Simulation summary

Compound; Symmetry; Theory; Unit cell volume (54 atoms) [Å³]
C9H12BrNO3S; P-1; r2SCAN+rVV10; 509.8